anti-ThCr2Si2-type Gd<sub>2</sub>BiO<sub>2</sub>, (102)-oriented surface by r2SCAN+rVV10 -> work function φ 3.70 eV
rhombohedral KLaTe<sub>2</sub> (R-3m, no. 166), Te vacancy (VTe), growth conditions most conducive to defect formation by r2SCAN+rVV10 with HSE06 band edges (remark: further charges may be stable) -> defect formation energy with E<sub>F</sub> halfway between the VBM and CBM 0.28 eV
tetragonal Cs<sub>2</sub>NaBrF<sub>6</sub> (I4/mmm, no. 139) by r²SCAN -> first-neighbor distance r(Br–F) 1.91 Å, first-neighbor distance r(Na–F) 2.18 Å, first-neighbor distance r(Cs–F) 3.03 Å
orthorhombic Sr<sub>4</sub>Zn<sub>3</sub>Al (Pmm2, no. 25) by r²SCAN -> average Bader volume of Sr 24.8 Å^3, average Bader volume of Zn 39.2 Å^3, average Bader volume of Al 38.0 Å^3
Cs2MgSn3Se8 (P212121), on the r2SCAN+rVV10 structure by G0W0@HSE06 -> calculated bandgap 2.87 eV; vs lab value: band gap 1.92 eV (orthorhombic)
hexagonal Hf<sub>4</sub>N<sub>2</sub>AsTe (P-6m2, no. 187) by HSE06 -> calculated bandgap 0.00 eV
YScAg2 (Fm-3m) by r²SCAN -> incompressibility 79 GPa
monoclinic CaSn<sub>5</sub>Te<sub>6</sub> (C2/m, no. 12) by HSE06 + spin-orbit coupling -> undoped conductivity σ divided by scattering time τ at room temperature 3.1e-05 ×10¹⁸ per Ω m s, undoped conductivity σ divided by scattering time τ at 600 K 0.019 ×10¹⁸ per Ω m s, undoped conductivity σ divided by scattering time τ at 900 K 0.27 ×10¹⁸ per Ω m s
N-doped TiSi(111)/Si(001) interface (N on Si site), areal density 1.12 × 10¹⁴ cm⁻² by HSE06 (remark: another sort of site lies lower; a coarse k-mesh; an idealized interface; the same calculation in r2SCAN failed its lab check) -> Δφ<sub>Bn</sub>, doped minus clean interface 0.07 eV
monoclinic Sc<sub>6</sub>Te<sub>2</sub>Se (C2/m, no. 12) by r2SCAN+SOC -> electronic density of states near the Fermi level (within about 0.4 eV) 0.788 states/eV per atom
isoferroplatinum (FePt<sub>3</sub>), (110)-oriented surface, 2 Pt termination above FePt by r²SCAN -> work function φ 4.87 eV
NbV4O4 (C2/m) by r²SCAN -> formation enthalpy -1.87 eV atom⁻¹
Ba2PtAuAs2 (P-6m2) by r2SCAN+rVV10 -> elastic shear modulus 34.2 GPa, E-modulus 88.1 GPa, Poisson's ratio 0.29, crystal density 8.58 g cm⁻³, bulk modulus under hydrostatic loading 66.9 GPa, universal anisotropy factor A<sub>U</sub> 0.22
orthorhombic BeHgMgS<sub>3</sub> (Imm2, no. 44) by PBEsol -> electron effective mass m* 0.20 mₑ
Hf2ZrC2 (R-3m) by r²SCAN -> ε<sub>2</sub>^inter(3 eV) 14, ε<sub>2</sub>^inter(5 eV) 8.6
Ba2AlTaO6 (Fm-3m) by CAM-B3LYP -> calculated bandgap 8.33 eV
monoclinic Ag<sub>2</sub>Ni<sub>3</sub>Mn<sub>3</sub>FePt(AsO<sub>4</sub>)<sub>2</sub>(PO<sub>4</sub>)<sub>4</sub> (C2, no. 5) by r2SCAN+U -> formation enthalpy -1.82 eV atom⁻¹
1T-zirconium(IV) telluride by r2SCAN, from the Fermi surface -> directionally averaged Drude plasma energy 1.25 eV
Cr4Al11 (P-1) by r²SCAN -> electronic density of states at the Fermi level N(E<sub>F</sub>) 0.33 per eV per atom
dolomite calcium magnesium dicarbonate, O vacancy (VO) by r2SCAN with HSE06 band edges -> E(+/2+) - E<sub>VBM</sub> 2.27 eV, E<sub>CBM</sub> - E(+/2+) 4.94 eV, E(0/+) - E<sub>VBM</sub> 2.72 eV, donor ionization energy (0/+) 4.50 eV, acceptor ionization energy (−/0) 5.86 eV, E<sub>CBM</sub> - E(−/0) 1.35 eV
trigonal NaAgNpCl<sub>6</sub> (P-31c, no. 163) by r2SCAN+U -> V<sub>zz</sub>(Na) 0.112 ×10²¹ V/m², asymmetry parameter of the electric field gradient at Na 0.00, absolute value of the nuclear quadrupole coupling constant of sodium 0.282 MHz, maximum sodium nuclear quadrupole resonance (NQR) frequency 0.141 MHz, V<sub>zz</sub>(Ag) 0.24 ×10²¹ V/m², asymmetry parameter of the electric field gradient at Ag 0.00
triclinic BaLaZnNbO<sub>6</sub> (P1, no. 1), uniaxial [001] strain of -3% by PBEsol -> unit cell dimension a 5.683 Å, lattice constant b 5.684 Å, length of lattice vector c 5.516 Å, crystal density 6.811 g cm⁻³, mean distance to the closest neighbouring atom 2.091 Å, min. Ba–1NN distance 2.593 Å
monoclinic In<sub>3</sub>AsSe<sub>3</sub> (Cm, no. 8), free holes by r2SCAN + spin-orbit coupling (remark: The undoped crystal's own electrons and holes change the coefficient by 10 μV/K or more up to 10¹⁸ per cm³ at 600 K and up to 10¹⁹ at 900 K, and the second set's often at heavier doping and lower temperature too. Those values, of which some even have their sign reversed, hang on the gap, and on giving electrons and holes the same relaxation time. r2SCAN usually makes a gap too narrow. HSE06 gives these bands a gap of 0.91 eV) -> Seebeck coefficient at 600 K and a carrier concentration of 1e+18 cm⁻³ 236 uV/K, Seebeck coefficient at 600 K and a carrier concentration of 1e+19 cm⁻³ 450 uV/K, Seebeck coefficient at 600 K and a carrier concentration of 1e+20 cm⁻³ 259 uV/K, Seebeck coefficient at 600 K and a carrier concentration of 1e+21 cm⁻³ 66 uV/K
orthorhombic PbMgMn<sub>2</sub>F<sub>8</sub> (Cmmm, no. 65) by r2SCAN+U -> Mn-site μ<sub>spin</sub> magnitude (incl. SOC) 4.24 Bohr magnetons
TmTl(110) (Pm-3m) on Dy<sub>2</sub>O<sub>3</sub>(110) (Ia-3) by r2SCAN+rVV10 -> smallest cross-interface atomic separation 2.13 Å, interface dipole potential 2.92 eV
monoclinic Sr<sub>2</sub>MgPbS<sub>4</sub> (P2/m, no. 10) by LDA -> hole effective mass (harmonic mean over directions) 0.527 mₑ
monoclinic TiPN<sub>3</sub> (C2/c, no. 15) by r²SCAN -> cell volume per atom 9.8 Å^3/atom
trigonal Ge<sub>3</sub>S<sub>3</sub>SeTe<sub>2</sub> (P31m, no. 157) by rev-vdW-DF2 -> cell volume per atom 23.6 Å^3/atom
cubic magnesium sulphide (F-43m, no. 216) by r²SCAN -> ε<sub>inf</sub> 3.76, frequency of the lowest Γ-point optical mode 336 1/cm, top of the phonon spectrum at Γ with the LO–TO correction applied 433 1/cm; vs lab value: MgS (rock-salt, Fm-3m): electronic permittivity 5.11
rhombohedral Ba<sub>2</sub>Pd<sub>6</sub>AgB (R-3m, no. 166) by r²SCAN -> elastic shear modulus 29.2 GPa, E-modulus 78.3 GPa, Poisson's ratio 0.34, crystal density 8.50 g cm⁻³, bulk modulus under hydrostatic loading 82.3 GPa, universal anisotropy factor A<sub>U</sub> 0.49
tetragonal BaPtSn<sub>2</sub>Ge (I4mm, no. 107) by r²SCAN -> V<sub>zz</sub>(Ba) 3.52 ×10²¹ V/m², asymmetry parameter of the electric field gradient at Ba 0.00, absolute value of the nuclear quadrupole coupling constant of barium 20.1 MHz, maximum barium nuclear quadrupole resonance (NQR) frequency 10.1 MHz, V<sub>zz</sub>(Sn) 21.2 ×10²¹ V/m², asymmetry parameter of the electric field gradient at Sn 0.22
SrRh2Zn3 (P6/mmm) by r²SCAN -> 450 nm reflectance 46 %, 550 nm reflectance 44 %, 633 nm reflectance 50 %, 650 nm reflectance 51 %